- iridium tantalum oxide (IrTaO5) (P2/c, No. 13): r2SCAN+rVV10 total spin moment 0.00 μB/formula unit
- cesium barium iodide (Cs2BaI4) (I-42d, No. 122): r2SCAN+rVV10 total spin moment 0.00 μB/formula unit
- europium iridium silicide (EuIr4Si2) (Cmmm, No. 65): r2SCAN meta-GGA total spin moment 6.70 μB/formula unit
- strontium lanthanum iron oxide (SrLaFeO4) (I4mm, No. 107): r2SCAN+U total spin moment 0.00 μB/formula unit
- neodymium bismuth oxide (Nd2BiO2) (I4/mmm, No. 139): DFT (PBEsol) (remark: other calculations of this phase find no net moment) total spin moment 6.13 μB/formula unit
- Ca6CoNiMn2O12 (R32, No. 155): DFT (PBEsol) (remark: not the ground state) total spin moment 11.0 μB/formula unit
- NaYSe2 (R-3m): HSE06 hybrid DFT total spin moment 0.00 μB/formula unit
- PbLaO2Cl (I4mm, No. 107): r2SCAN meta-GGA total spin moment 0.00 μB/formula unit
- Rb3LaPu2Te6 (C2/m): r2SCAN+rVV10 total spin moment 0.00 μB/formula unit
- antiperovskite La3PbC: r2SCAN+rVV10 total spin moment 0.00 μB/formula unit
- titanium copper antimonide (TiCuSb) (P63/mmc, No. 194): r2SCAN meta-GGA total spin moment 1.01 μB/formula unit
- MnCoAl intermetallic (I4mm, No. 107): r2SCAN meta-GGA (remark: doubtful: it relaxed to a cell whose proportions differ from the given one's by over 8%) total spin moment 5.00 μB/formula unit
- copper molybdenum oxide (Cu2MoO6) (Fddd, No. 70): r2SCAN meta-GGA total spin moment 0.00 μB/formula unit
- Cu2MnSbS4 (I-42m): r2SCAN meta-GGA total spin moment 4.12 μB/formula unit
- Th2Zn17-type Y2Fe17: r2SCAN meta-GGA total spin moment 42.99 μB/formula unit
- SrNi3Sb3 (R-3c): r2SCAN meta-GGA total spin moment 0.00 μB/formula unit
- double perovskite Ba2NiMoO6 (Fm-3m): r2SCAN+rVV10 (remark: other calculations of this phase find no net moment) total spin moment 2.0 μB/formula unit
- calcium titanium tin oxide (Ca47TiSn16O16) (I4/mmm, No. 139): r2SCAN meta-GGA total spin moment 0.00 μB/formula unit
- nickel silicide (Ni13Si3) (Im-3m, No. 229): r2SCAN meta-GGA total spin moment 4.3 μB/formula unit
- sodium cadmium fluoride (Na2CdF4) (Fd-3m, No. 227): r2SCAN+rVV10 total spin moment 0.00 μB/formula unit
- HoBi2O4Br (P4/mmm, No. 123): DFT (PBE) (remark: 4f moments left out) total spin moment 0.00 μB/formula unit
- Co4GeBi (P-6m2, No. 187): DFT-LDA total spin moment 0.00 μB/formula unit
- ZrNi3Ga2 (P63/mmc): r2SCAN meta-GGA (remark: the magnetic order is undecided) total spin moment 0.00 μB/formula unit
- PbNp(PO4)2 (R-3, No. 148): r2SCAN meta-GGA total spin moment 3.0 μB/formula unit